tetragonal ScHfN2 (space group I41/amd) by r²SCAN -> total magnetization per formula unit 0.00 μ_B
Gd2OS2 (space group Pnma) by r²SCAN -> total magnetization per formula unit 0.00 μ_B
cubic perovskite BaZrO3 by r2SCAN0 -> total magnetization per formula unit 0.00 μ_B
rhombohedral Sr3MgPtO6 (space group R-3c) by r²SCAN -> total magnetization per formula unit 0.00 μ_B
tetragonal Hf2B (space group I4/mcm) by r²SCAN -> total magnetization per formula unit 0.00 μ_B
tetragonal Fe9Co2Ni (space group P4/mmm) by LDA (remark: another spin order may be lower) -> total magnetization per formula unit 25.06 μ_B
monoclinic ZnNiO2 (space group C2/m) by r2SCAN+U -> total magnetization per formula unit 0.00 μ_B
MnFeCo2Ni8 (space group Fmm2) by BEEF-vdW (remark: another spin order may be lower) -> total magnetization per formula unit 14.25 μ_B
orthorhombic AcNi2As2 (space group Imm2) by r²SCAN -> total magnetization per formula unit 0.00 μ_B
SrCdMn2Cl8 (space group P2/m) by r2SCAN+U+rVV10 -> total magnetization per formula unit 0.00 μ_B
tetragonal Fe2B (space group I4/mcm) by PBEsol -> total magnetization per formula unit 3.25 μ_B
gillespite (BaFeSi4O10) by r2SCAN0 (remark: in its own antiferromagnetic order) -> total magnetization per formula unit 0.00 μ_B
tetragonal Rh3Cu2Ag2 (space group I4/mmm) by r2SCAN+D3(BJ)-ATM -> total magnetization per formula unit 0.50 μ_B
orthorhombic Li2AlF5 (space group Immm) by r²SCAN -> total magnetization per formula unit 0.00 μ_B
orthorhombic Mg3PdCu (space group Cmcm) by r²SCAN -> total magnetization per formula unit 0.00 μ_B
hexagonal Ti2VFe3 (space group P63/mmc) by PBEsol (remark: the magnetic order is undecided) -> total magnetization per formula unit 0.00 μ_B
Rb2LiMoCl6 (space group R-3m) by r2SCAN+U+rVV10 -> total magnetization per formula unit 0.00 μ_B
cubic TiMnFeAl (space group F-43m) by GAM (remark: doubtful) -> total magnetization per formula unit 3.81 μ_B
cubic Ho3CBi (space group Pm-3m) by r2SCAN+rVV10 (remark: 4f moments left out) -> total magnetization per formula unit 0.00 μ_B
L10 MnNi (space group P4/mmm) by AM05 -> total magnetization per formula unit 0.00 μ_B
Na2S (space group P-62m) by r²SCAN -> total magnetization per formula unit 0.00 μ_B
rhombohedral Li2MgMn3O8 (space group R-3m) by LAK (remark: other calculations of this phase find no net moment) -> total magnetization per formula unit 9.00 μ_B
TaW2N5 (space group P3) by r²SCAN -> total magnetization per formula unit 0.00 μ_B
Ti2AlC MAX phase (space group P63/mmc) by r²SCAN -> total magnetization per formula unit 0.00 μ_B
monoclinic LiFe2O3 (space group P2) by r2SCAN+U+rVV10 -> total magnetization per formula unit 0.00 μ_B
tetragonal ScPb (space group P4/mmm) by r²SCAN (remark: the magnetic order is undecided) -> total magnetization per formula unit 0.71 μ_B
Sc2AgSi2 (space group P4/mbm) by r2SCAN+rVV10 -> total magnetization per formula unit 0.00 μ_B
rhombohedral CoCu2Al (space group R-3m) by PBEsol (remark: another spin order may be lower) -> total magnetization per formula unit 1.66 μ_B
trigonal VCl3 (space group P-31m) by PBEsol+SOC (remark: another spin order may be lower) -> total magnetization per formula unit 2.00 μ_B
K2FeGeTe4 (space group I-42m) by PBEsol+SOC -> total magnetization per formula unit 3.98 μ_B
triclinic Cu3Ga9O16 (space group P-1) by r2SCAN+U+rVV10 -> total magnetization per formula unit 0.00 μ_B
trigonal RhPtCu (space group P3m1) by r²SCAN -> total magnetization per formula unit 0.50 μ_B